| compound | symmetry | system | method | result |
|---|---|---|---|---|
| NiAs-type CrSe | - | - | r²SCAN + SOC | magnetic anisotropy constant 0.22 MJ/m³; magnetic anisotropy energy 0.052 meV per magnetic atom; magnetic anisotropy field 0.45 T; magnetic hardness parameter 0.43; bound on the energy product 272 kJ/m³; spin magnetisation 1.21 T |
| triclinic Fe2As2TeSe | P-1 | - | HSE06 | lattice constant a 5.998 Å; lattice constant b 6.024 Å; lattice constant c 6.050 Å; density 7.796 g/cm³; mean distance to the nearest neighbour 2.357 Å |
| monoclinic Y2SrTe4 | P2/m | - | r²SCAN+rVV10 and r²SCAN | strongest infrared line 137 cm-1; strongest infrared line's intensity 476 km/mol; total infrared intensity 1725 km/mol; highest polar longitudinal frequency 206 cm-1 |
| tetragonal NaS2 | I-42d | bromine dopant on a sulfur site, Wyckoff position 16e at (0.03, 0.25, 0.3) | r²SCAN with HSE06 band edges | emission width at 300 K (electron capture at charge 0) 0.40 eV |